Computed values

## Ta7Au6 in R-3m
DFT-PBEsol results
cell volume (hexagonal axes): 680.0 Å³
number of atoms in the cell: 39

## triclinic Cs1 O1 Tl1 in No. 2
MACE-MPA-0 (machine-learned potential) results
conventional cell volume (6 atoms): 176.9 Å³

## CaYCuS3 in C2/m
DFT-PBEsol results
volume of the conventional unit cell (Z = 4): 484.3 Å³

## monoclinic Cs2 K3 Np1 S6 in No. 12
r²SCAN+rVV10 results
unit-cell volume: 760.1 Å³
number of formula units Z: 2

## NaCl-type ThSb
DFT-PBEsol results
unit cell volume: 249.4 Å³
number of atoms in the cell: 8

## MgHgO2 in R-3m
WC results
unit-cell volume (hexagonal axes): 161.0 Å³
number of atoms in the cell: 12
volume per atom: 13.42 Å³

## monoclinic Ge3 S1 Se1 Te1 in No. 8
MACE-MPA-0 (machine-learned potential) results
volume of the unit cell (Z = 2): 292.7 Å³

## BaSr3Co4F16 in Cm
PBE+U results
unit cell volume (48 atoms): 705.6 Å³
volume per atom: 14.70 Å³

## trigonal Pt3 S5 Se5 Sn2 in No. 156
HSE06+D3 results
unit cell volume (15 atoms): 329.4 Å³
volume per atom: 21.96 Å³

## hexagonal Ni1 P1 W1 in No. 189
DFT-r2SCAN results
unit cell volume (Z = 3): 109.4 Å³

## rhombohedral Hf2 N1 Zr3 in No. 166
DFT-r2SCAN results
cell volume V (hexagonal axes): 351.0 Å³
number of formula units Z: 3

## ScBi4Se7 in P-3m1
GFN1-xTB (tight binding) results
unit cell volume: 282.6 Å³
number of formula units Z: 1

## Ruddlesden–Popper K<sub>3</sub>Cd<sub>2</sub>F<sub>7</sub>
DFT (LDA) results
unit cell volume (Z = 2): 395.7 Å³

## orthorhombic In2 Ni3 Zn3 in No. 25
MACE-MPA-0 (machine-learned potential) results
volume of the conventional unit cell (8 atoms): 117.6 Å³

## Ba2Pt4Ge5 in Cmcm
DFT-r2SCAN results
unit cell volume (Z = 4): 950.8 Å³

## trigonal Li1 S2 Sc1 in No. 156
DFT-PBEsol results
cell volume V: 75.95 Å³
number of formula units Z: 1

## CaLu3Se4 in Cmmm
DFT-PBEsol results
unit-cell volume: 353.0 Å³
number of atoms in the cell: 16
volume per atom: 22.06 Å³

## orthorhombic Ba1 Ge1 O3 in No. 38
DFT-PBEsol results
volume of the unit cell (10 atoms): 139.3 Å³

## orthorhombic Ga4 Ni1 Tb1 in No. 63
DFT-r2SCAN results
volume of the unit cell (Z = 4): 403.2 Å³
volume per atom: 16.80 Å³

## orthorhombic B1 Ga1 N2 in No. 38
rev-vdW-DF2 results
volume of the unit cell: 270.1 Å³
number of atoms in the cell: 24
volume per atom: 11.25 Å³

## orthorhombic Au2 Cs1 O4 Rb1 in No. 38
r²SCAN+D3(BJ)-ATM results
conventional cell volume: 363.2 Å³
number of atoms in the cell: 16

## tetragonal H1 N1 Zr1 in No. 129
DFT-PBEsol results
unit cell volume (Z = 2): 67.80 Å³

## monoclinic P2 Te5 in No. 12
HSE06+D3(BJ) results
volume of the unit cell (14 atoms): 371.2 Å³

## Au2Ga13 in P-1
DFT-r2SCAN results
cell volume V (Z = 1): 275.6 Å³